Computed values

r²SCAN+U gives Sm<sub>2</sub>Co(SO<sub>4</sub>)<sub>2</sub>(TeO<sub>3</sub>)<sub>2</sub> [P-1] (at 300 K) an isochoric heat capacity of 2.08 MJ/(m³ K) and a cubic forces at classical thermal displacements percent of harmonic of 14.

r2SCAN meta-GGA predicts that Sc<sub>2</sub>ZrIr [Pnma] has a states at Fermi level with spin-orbit coupling of 1.05 per eV per atom and a cohesive energy with spin-orbit coupling of 5.59 eV/atom.

r2SCAN meta-GGA gives Ag<sub>2</sub>Zn<sub>6</sub>Al [C2/c] a mean Bader charge (Ag) of -0.36 e, a mean Bader charge (Zn) of -0.05 e and a mean Bader charge (Al) of 1.04 e.

r2SCAN meta-GGA predicts that Y3IrB7 [Cmcm] has a reflectance (450 nm) of 39 %, a reflectance (550 nm) of 38 %, a reflectance (633 nm) of 43 % and a reflectance (650 nm) of 43 %.

r²SCAN with spin–orbit coupling predicts that electrons in β-ZrI<sub>2</sub> (remark: The undoped crystal's own electrons and holes change the coefficient by 10 μV/K or more up to 10¹⁸ per cm³ at 300 K, up to 10²⁰ at 600 K and up to 10²⁰ at 900 K, and the second set's often at heavier doping and lower temperature too. Those values hang on the gap, and on giving electrons and holes the same relaxation time. r2SCAN usually makes a gap too narrow. HSE06 gives these bands a gap of 0.65 eV) has a highest power factor over relaxation time (300 K) of 20 ×10¹⁰ W/(m K² s), a highest power factor over relaxation time (600 K) of 36 ×10¹⁰ W/(m K² s) and a highest power factor over relaxation time (900 K) of 42 ×10¹⁰ W/(m K² s).

SevenNet-l3i5 (machine-learned potential) predicts that a neutral Hf antisite on the Ti site in HfTiO<sub>4</sub> [P2<sub>1</sub>] (24-atom cell, from the pure elements) has a formation energy of -1.7 eV.

r2SCAN meta-GGA predicts that Mg<sub>2</sub>Ni<sub>2</sub>Ga [C2/c] has a width of hyperbolic range of 0.00 eV and a mean interband ε2 from 800 to 2500 nm of 45.

r²SCAN+rVV10 with HSE06 band edges predicts that Al on Zn's site in Sr2ZnP2 [Cmc21] (in the growth that favours it most) has a formation energy with Fermi level in mid gap of 0.34 eV.